We ran SevenNet-l3i5 (machine-learned potential) on ScAl6BN8 (P3m1) and found that its volume of the conventional unit cell (16 atoms) is 169.4 Å³ and its volume per atom is 10.59 Å³. When SrNi2Sb2 (P-3m1) is calculated with MS-B86bl, the unit cell volume (5 atoms) is 118.0 Å³. When NiTe2 (R-3m) is calculated with r2SCAN meta-GGA, the unit cell volume (hexagonal axes, 9 atoms) is 220.6 Å³. We ran MACE-MPA-0 (machine-learned potential) on Mg8In3 (C2/m) and found that its unit cell volume is 509.0 Å³, its number of formula units Z is 2 and its volume per atom is 23.13 Å³. We ran r2SCAN meta-GGA on Y2CrSbO7 (Imma) and found that its volume of the conventional unit cell is 528.4 Å³, its number of atoms in the cell is 44 and its volume per atom is 12.01 Å³. We ran DFT (PBEsol) on Ti3Ir2PtAl3 (P-62m) and found that its volume of the unit cell (9 atoms) is 136.1 Å³ and its volume per atom is 15.12 Å³. When Cd(IO3)F (P212121) is calculated with r2SCAN meta-GGA, the unit cell volume is 353.8 Å³, the number of atoms in the cell is 24 and the volume per atom is 14.74 Å³. When Al3B2Sb5 (I-4m2) is calculated with HSE06 hybrid DFT, the cell volume V is 487.8 Å³ and the number of atoms in the cell is 20. We ran PET-OMat-S (machine-learned potential) on Na3P (Fm-3m) and found that its volume of the unit cell (Z = 4) is 343.1 Å³. We ran DFT (PBE) on VCr6Al (P4/mmm) and found that its unit cell volume is 99.04 Å³ and its number of formula units Z is 1. When AgHg2InTeSe3 (Cm) is calculated with LC-ωPBE, the conventional cell volume is 459.5 Å³ and the number of formula units Z is 2. When Ba4SbI5 (Immm) is calculated with r2SCAN+rVV10, the volume of the conventional unit cell is 955.8 Å³ and the number of atoms in the cell is 20. When NbAl (Cmme) is calculated with DFT (PBEsol) (remark: doubtful: it relaxed to a cell whose proportions differ from the given one's by over 8%), the unit cell volume (Z = 4) is 133.9 Å³ and the volume per atom is 16.74 Å³. We ran r2SCAN+rVV10 on Ce2CuGe3 (P-6m2) and found that its cell volume V (Z = 1) is 129.3 Å³. When MgZn2CdO4 (Pm) is calculated with SevenNet-l3i5+D3(BJ) (machine-learned potential), the unit cell volume is 105.1 Å³ and the number of formula units Z is 1. When Pt5In3 (Pbam) is calculated with r2SCAN meta-GGA, the unit cell volume (Z = 2) is 270.4 Å³.